Computed values

DFT-LDA run on Y2CBr2 in R-3m, sheet, 1 layer finished: surface EA = 5.09 eV
GGA-PBEsol run on Rb2NbO3F, (100) film, about 10 Å thick, with K for the outermost Rb finished: EA = 3.37 eV
HSE run on ordered W0.75Mo0.25Se2 in P-6m2, (0001) surface, top layer Se, then W, Se, Se, W, Se, Se and W, from the bulk band edges finished: surface EA = 3.78 eV
DFT-LDA run on InGaSSe in Pmn2_1, (100) surface, 3.9 Å film finished: surface EA = 4.58 eV
r²SCAN+U run on ErCu3Fe4O12 in Im-3, (100) surface, ending in half a plane of Fe over 2 O, from the bulk band edges (remark: 4f levels left out) finished: surface EA = 5.63 eV
HSE run on orthorhombic AIS, (100) surface, 7.0 Å film finished: surface EA = 4.30 eV
HSE06@PBE run on zirconium dioxide (ZrO2), (110) film, about 7 Å thick finished: EA = 1.90 eV
r²SCAN run on Ag3Cu3P2S8 in P1, (011) surface, top layer Ag, then S and CuS, from the bulk band edges finished: surface EA = 3.75 eV
HSE run on 4H-silicon carbide, (10-10) surface, 8.0 Å film, hydrogen-capped finished: surface EA = 1.81 eV
HSE run on sodium iodate (NaIO3) in Pnma, (100) surface, 6.4 Å film finished: surface EA = 2.75 eV
HSE run on cubic strontium hafnate in Pm-3m, (210) surface, top layer HfO2, then SrO, from the bulk band edges finished: surface EA = 0.77 eV
r²SCAN+SOC run on Ga3AlN2P2 in R3m, (11-20) surface, 5.3 Å film finished: surface EA = 4.44 eV